* AlAuS2 in P42/m, point defect V_{Au}×, 32-atom host supercell, chemical potentials taken from the elemental phases: DFT-r2SCAN formation energy 1.4 eV
* CuRhIrBa in R3m, point defect Cu_{i}×, 32-atom host supercell, chemical potentials taken from the elemental phases: DFT-r2SCAN (remark: doubtful) formation energy 1.4 eV
* 4H-ZnS in P63mc, neutral Zn vacancy, site 2b at 1/3 2/3 0.25, Zn-rich: DFT-r2SCAN formation energy 4.6 eV
* ordered In0.25Al0.75P in P-43m, point defect V_{Al}×, Al-rich regime: DFT-r2SCAN formation energy 5.5 eV